DFT results

Cs2LaUSe4 (P2/m) by HSE06 -> theoretical E_g^dir 0.94 eV
tetragonal SnO(001)/cubic BaSe(100) heterointerface by r2SCAN+rVV10 with HSE06 band edges -> valence band lineup (SnO measured from BaSe) 0.667 eV, conduction band lineup (SnO measured from BaSe) -1.76 eV
orthorhombic intermetallic Zr2RhIr (Cmcm) by r2SCAN -> theoretical band gap E_g 0.00 eV
tetragonal AmOCl (P4/nmm) by r2SCAN -> theoretical band gap E_g 0.00 eV
orthorhombic intermetallic SrLaRh2In4 (Amm2) by r2SCAN -> average partial charge on strontium by Bader partitioning 1.31 e, average partial charge on lanthanum by Bader partitioning 1.39 e, average partial charge on rhodium by Bader partitioning -1.18 e, average partial charge on indium by Bader partitioning -0.09 e
monoclinic sodium uranium plutonium sulfide (Na2UPuS4) (P2/m) by HSE06 -> theoretical E_g^dir 0.53 eV
monoclinic AuSbO3 (C2/m) by HSE06 with spin–orbit coupling -> intrinsic carrier conc. (T = 300 K) 2.5e+15 cm⁻³, intrinsic carrier conc. (T = 600 K) 5.4e+17 cm⁻³, intrinsic carrier conc. (T = 900 K) 4.2e+18 cm⁻³
tetragonal VNi7Sb2As2 (I4/mmm) by r2SCAN -> V 3d orbital occupancy per atom 3.9, V 3d-band center vs. E_F (occupied states) -2.88 eV, Ni 3d orbital occupancy per atom 8.8, Ni 3d-band center vs. E_F (occupied states) -2.53 eV, Sb 5s orbital occupancy per atom 1.8, Sb 5s-band center vs. E_F (occupied states) -9.65 eV
Rb5BrCl4 (C2/m) by r2SCAN+rVV10 -> bulk modulus B 18 GPa
P63/mmc Ho(10-11) on F-43m BAs(110) by r2SCAN+rVV10 (remark: this method failed a lab check: work of separation) -> separation work 2.97 J/m²
Ag2MgSiS4 (I-4), Ag on Mg's site, in the growth that favours it most by r2SCAN with HSE06 band edges (remark: further charges may be stable) -> formation energy for E_F in the middle of the band gap -0.19 eV
orthorhombic barium zinc bismuth antimonide (Ba2ZnBiSb) (Cmc21) by r2SCAN+rVV10 -> modulus of rigidity 17.1 GPa, tensile modulus 43.6 GPa, Poisson's ratio 0.28, calculated density 6.06 g/cc, bulk modulus −V(∂P/∂V) 31.6 GPa, universal anisotropy index (5G_V/G_R + K_V/K_R − 6) 1.1
monoclinic intermetallic Ca3Pd4Al2 (C2/m) by r2SCAN -> plasma energy ħω_p 4.69 eV, v_F,rms 6.36 ×10⁵ m/s, ρ_0 × λ 15.1 ×10⁻¹⁶ Ω m², lowest Drude plasma frequency 2.93 eV, largest principal plasma frequency 6.15 eV, resistivity–mean free path product along the best axis 9.71 ×10⁻¹⁶ Ω m²
tetragonal intermetallic Pd2InCu3 (P4/mmm), cell parameters taken from Pd2AgCu3 by HISS -> theoretical band gap E_g 0.00 eV
tetragonal lanthanum nickel indium arsenide (La2Ni4InAs3) (P-4m2) by r2SCAN -> La-5d N(E_F) per eV per La atom 0.45, La-4f N(E_F) per eV per La atom 0.093, Ni-3d N(E_F) per eV per Ni atom 0.57, In-5s N(E_F) per eV per In atom 0.082, In-5p N(E_F) per eV per In atom 0.30, As-4s N(E_F) per eV per As atom 0.028
Ca2Ag2Zn15 (R-3m) by r2SCAN -> interband contribution to ε_2 at 3 eV 12, interband contribution to ε_2 at 5 eV 4.4
tetragonal NbRu(110) on an orthorhombic Cr3C(010) substrate by r2SCAN+rVV10 -> separation work 5.74 J/m², shortest distance across the interface 2.30 Å, work function of NbRu minus that of Cr3C -0.300 eV
trigonal MgCl2(0001)/cubic ZnTe(110) heterointerface by r2SCAN+rVV10 with HSE06 band edges -> valence band lineup (MgCl2 measured from ZnTe) -3.60 eV, conduction band lineup (MgCl2 measured from ZnTe) 1.37 eV
orthorhombic intermetallic TiCuGa (Imma) by r2SCAN -> magnetization 0.35 T, spin polarization at E_F 7 %
tetragonal OsAl2(101) on a cubic Mg3P2(110) substrate by r2SCAN+rVV10 -> separation work 1.95 J/m², shortest distance across the interface 2.34 Å, interface dipole (ID) 0.38 eV
monoclinic nickel rhodium telluride (NiRh2Te4) (C2/m) by r2SCAN -> theoretical band gap E_g 0.00 eV
hexagonal molybdenum nitride (MoN2) (P63/mmc) by r2SCAN -> Fröhlich coupling constant α for holes 0.002, binding energy of the hole polaron 0.13 meV, h⁺ polaron eff. mass 0.50 m_e, averaged LO-phonon energy E_LO 81 meV
cubic intermetallic Nb2VMo (Fm-3m), neutral antisite molybdenum on the vanadium sublattice (Mo_V), 32-atom simulation cell, with respect to the elemental phases by PBEsol -> formation energy -0.40 eV
orthorhombic Sc2HfNiIr2Al3 (Amm2) by r2SCAN -> average volume of scandium atoms by Bader partitioning 10.4 Å^3, average volume of hafnium atoms by Bader partitioning 13.4 Å^3, average volume of nickel atoms by Bader partitioning 26.0 Å^3, average volume of iridium atoms by Bader partitioning 30.1 Å^3, average volume of aluminum atoms by Bader partitioning 9.4 Å^3